Simulation summary

| Compound | Symmetry | Method | Volumetric mass density [g cm⁻³] | Energy above the lowest-energy combination of other phases [meV per atom] |
|---|---|---|---|---|
| CuMn2F6 | Cmc21 | r2SCAN+U | 4.62 | 39 |